DFT results

CuGe4Ni2 (space group R-3m, No. 166) was studied in r2SCAN (remark: metallic, and in good metals electrons carry most of the heat), where its ratio of bulk modulus to shear modulus equals 2.54, its longitudinal acoustic velocity equals 4.93 km/s, its v_t equals 2.50 km/s, its average speed of sound equals 2.81 km/s, its θ_D equals 341 K and its theoretical minimum κ_L equals 0.92 W/m-K.